First-principles data

| compound | space group | functional | remark | result |
|---|---|---|---|---|
| intermetallic ScHfFe4 | F-43m | PBE | - | total spin moment 5.93 μB per formula unit |
| Ti3Fe5 | Im-3m | LDA | another spin order may be lower | net magnetic moment 4.17 μB per formula unit |
| spinel cadmium manganite | - | PBE | - | total magnetization 0.00 μB per formula unit |
| cubic Heusler Mn3Ge | - | MN15-L | another spin order may be lower | total magnetization per formula unit 9.63 μB |
| HfZr4O | C2/c | r2SCAN | - | net magnetic moment 0.00 μB/formula unit |
| intermetallic BaSc4Ti22Tc24 | P4/mmm | r2SCAN | - | magnetic moment 0.00 μB/formula unit |
| alpha-Sr2VO4 | I4/mmm | PBE | other calculations of this phase find no net moment | net moment 0.83 μB/formula unit |
| BaMgP2S6 | P2_1 | PBE | - | total magnetization 0.00 μB per formula unit |
| lithium iron zirconium oxide (Li4Fe2Zr2O9) | P-1 | r²SCAN+U | - | net magnetic moment 0.00 μB/formula unit |
| copper iron chromium oxide (Cu4FeCr3O8) | R-3m | r²SCAN+U | - | total spin moment 4.0 μB/formula unit |
| La2MgNiO6 | R-3 | PBE+U | - | magnetic moment 0.00 μB per formula unit |
| VW3Se5Te3 | P3m1 | optB88-vdW | another spin order may be lower | magnetic moment 0.81 μB/formula unit |
| Ti4Sb2H | I4/mmm | r²SCAN+rVV10 | - | magnetic moment per formula unit 0.00 μB |
| Cu2(SeO3)2·H2O | P2_1/c | r²SCAN+U | - | total spin moment per formula unit 0.00 μB |
| Mn2PdZn | P4/mmm | vdW-DF-C09 | - | magnetic moment 0.00 μB per formula unit |
| TiNb2CN2 | P3m1 | PBEsol | another spin order may be lower | total magnetization per formula unit 0.50 μB |